Calculated properties

According to HSE06 hybrid DFT, SrPdF6 (space group Fm-3m) has a cell volume of 637.6 Å³ and a number of formula units Z of 4.